Sc5ZrCo4 (P4/mmm, No. 123) by DFT (r2SCAN) → maximum local magnetic moment 1.23 μ_B, magnetic polarization J 0.00 T, magnitude of the spin polarisation P at the Fermi energy 0.00 %, FM stabilisation energy against the most favourable competing order -5 meV per magnetic atom